{"formula": "CoTi2Sb", "sg": "P2_1/m", "xc": "hybrid DFT (HSE06)", "density of states N(E) averaged over approximately EF ± 0.2 eV [states/eV per atom]": 0.409}
{"formula": "NiTaGe", "sg": "P-62m", "case": "neutral Vac(Ge) center (next to 3 Ni and 6 Ta), supercell size: 27 atoms, reference: pure elements", "xc": "DFT (LDA)", "remark": "doubtful: it includes the strain energy of another functional's geometry", "defect formation enthalpy ΔHf [eV]": 2.67}
{"formula": "Ag5SeF2", "sg": "Cm", "xc": "DFT (r2SCAN)", "compression modulus [GPa]": 66}
{"formula": "ordered Mg2Ta0.5Nb0.5N3", "sg": "C2", "xc": "DFT (r2SCAN)", "remark": "doubtful: the cell and its end members may not have kept one structure", "E_mix (ref. Mg2TaN3 and Mg2NbN3, both C2/m) [meV atom⁻¹]": 0.268}